Calculated properties

HSE06 gives La2ONBr (No. 119) a total spin moment per formula unit of 0.00 μB. r2SCAN predicts that ZnMnS2 (No. 122) has a total spin moment per formula unit of 0.00 μB. r2SCAN+rVV10 predicts that Zr4CN3 (No. 166) has a total spin moment per formula unit of 0.00 μB. r2SCAN+rVV10 predicts that ZnH4C4O4 (No. 15) has a total spin moment per formula unit of 0.00 μB. r2SCAN+rVV10 gives IrMoO4 (No. 65) (remark: not the ground state) a total spin moment per formula unit of 1.07 μB. r2SCAN+rVV10 predicts that Tl2WO3(TeO3) (R3m) has a total spin moment per formula unit of 0.00 μB. HSE06+D3 predicts that BaPbI2F2 (P4/nmm) has a total spin moment per formula unit of 0.00 μB. r2SCAN+U predicts that CsFeO2 (No. 122) has a total spin moment per formula unit of 0.00 μB. r2SCAN gives MoGa2 (No. 63) a total spin moment per formula unit of 0.00 μB. r2SCAN+U gives rhombohedral Fe-I boracite (Fe3B7O13I) a total spin moment per formula unit of 0.00 μB. r2SCAN predicts that CaNi4In (No. 216) has a total spin moment per formula unit of 0.62 μB. r2SCAN+rVV10 predicts that Na3NpO4(OH)2·6H2O (No. 15) has a total spin moment per formula unit of 0.00 μB. r2SCAN+rVV10 predicts that GeW2O6 (P21/c) has a total spin moment per formula unit of 0.00 μB. r2SCAN predicts that Ni3Al2Si3 (No. 166) has a total spin moment per formula unit of 0.00 μB. PBE0 predicts that CsSrLaF6 (No. 107) has a total spin moment per formula unit of 0.00 μB. r2SCAN predicts that Pa2GeS (No. 194) has a total spin moment per formula unit of 0.00 μB. PBEsol gives Y2Hf2O7 pyrochlore a total spin moment per formula unit of 0.00 μB. PBE predicts that MnFe3Pd2Pt2 (No. 99) (remark: another spin order may be lower) has a total spin moment per formula unit of 14.05 μB. r2SCAN predicts that Cu3I2Cl (No. 12) has a total spin moment per formula unit of 0.00 μB. r2SCAN+rVV10 gives CdFe2O4 (No. 74) a total spin moment per formula unit of 0.00 μB. B3LYP predicts that NiHfF6 (No. 225) (remark: other calculations of this phase find no net moment) has a total spin moment per formula unit of 2.0 μB. PBEsol predicts that Mn2Ga3 (P4/m) (remark: other calculations of this phase find no net moment) has a total spin moment per formula unit of 4.77 μB. PBE predicts that CuCrCl3 (No. 167) has a total spin moment per formula unit of 4.0 μB. r2SCAN predicts that MnNi2Pd3Ge3 (No. 38) (remark: another spin order may be lower) has a total spin moment per formula unit of 4.07 μB.